DFT results

Calculations on C6H18SSi2 [C2/c, No. 15] (at 4 GPa) with r2SCAN+rVV10 yield an effective mass of electrons of 0.71 m₀.
With r2SCAN+U, we obtain for SmUO4 [R-3m, No. 166] an effective mass of electrons of 14.00 m₀.
Calculations on MnIn2TiO6 [R3, No. 146] with r2SCAN+U yield an effective mass of electrons of 0.38 m₀.
Calculations on Cd4TeSe2S [Cm, No. 8] with mBJ yield an effective mass of electrons of 0.18 m₀.
With r2SCAN meta-GGA, we obtain for Y3Cu3Sb4 [I-43d, No. 220] an effective mass of electrons of 0.29 m₀.
Calculations on La5Mo2O12 [P1] with r2SCAN+U yield an effective mass of electrons of 11.00 m₀.
With r2SCAN+rVV10, we obtain for BaRh2F12 [P-1, No. 2] an effective mass of electrons of 21.00 m₀.
With DFT (PBEsol), we obtain for BaSrSc4S4Se4 [C222, No. 21] an effective mass of electrons of 0.78 m₀.
Calculations on Rb2BO3 [P63/mmc, No. 194] with r2SCAN meta-GGA yield an effective mass of electrons of 9.00 m₀.
With r2SCAN+rVV10, we obtain for cubic potassium hexabromopalladate(IV) an effective mass of electrons of 0.42 m₀.
Calculations on BeAg2GeTe3S [P1] with DFT-LDA yield an effective mass of electrons of 0.25 m₀.
With r2SCAN meta-GGA, we obtain for ReSbO6 [P21/m, No. 11] an effective mass of electrons of 1.70 m₀.
With GLLB-SC, we obtain for BaSrSn2N4 [I-4, No. 82] (1/1 SL) an effective mass of electrons of 0.31 m₀.
Calculations on CsGdS2 [R-3m, No. 166] with r2SCAN+rVV10 yield an effective mass of electrons of 0.53 m₀.
Calculations on Cs2PoI6 [I4/m] with r2SCAN meta-GGA yield an effective mass of electrons of 0.33 m₀.
With r2SCAN meta-GGA, we obtain for Ca4AcO(BO3)3 [Cm, No. 8] an effective mass of electrons of 0.58 m₀.
Calculations on Ir2S3 [Pbcn] with r2SCAN meta-GGA yield an effective mass of electrons of 1.00 m₀.
Calculations on InPuCl5 [C2/c] with r2SCAN+rVV10 yield an effective mass of electrons of 12.00 m₀.
Calculations on calcium selenite [P21, No. 4] with r2SCAN meta-GGA yield an effective mass of electrons of 3.70 m₀.
Calculations on CaMnSnO4 [Imma] with r2SCAN+U yield an effective mass of electrons of 0.38 m₀.
With DFT (PBEsol), we obtain for Cs2KNb3O9 [P3m1, No. 156] an effective mass of electrons of 1.40 m₀.
Calculations on chalcopyrite silver gallium sulfide (-1.6% isotropic strain within the (100) plane) with HSE06 hybrid DFT yield an effective mass of electrons of 0.19 m₀.
Calculations on Tl2TaCl6 [C2/m] with r2SCAN+rVV10 yield an effective mass of electrons of 2.70 m₀.
Calculations on gallium trichloride [C2/m, No. 12] with r2SCAN+rVV10 yield an effective mass of electrons of 0.65 m₀.